Calculated properties

| formula | space group | method | result |
|---|---|---|---|
| PuTiI4 | C2/m | r2SCAN+U+rVV10 | first-neighbor distance r(Ti–I) 2.97 angstrom; first-neighbor distance r(Pu–I) 3.16 angstrom |
| Ti3VFe4 | #123 | DFT-r2SCAN | first-neighbor distance r(V–Fe) 2.54 angstrom; first-neighbor distance r(Ti–Fe) 2.57 angstrom |
| Pt6CuSb | #123 | DFT-r2SCAN | first-neighbor distance r(Pt–Cu) 2.73 angstrom; distance between nearest platinum atoms 2.73 angstrom; first-neighbor distance r(Pt–Sb) 2.79 angstrom |
| KEuPdO3 | #12 | DFT-r2SCAN | first-neighbor distance r(Pd–O) 1.97 angstrom; first-neighbor distance r(Eu–O) 2.31 angstrom; first-neighbor distance r(K–O) 2.64 angstrom |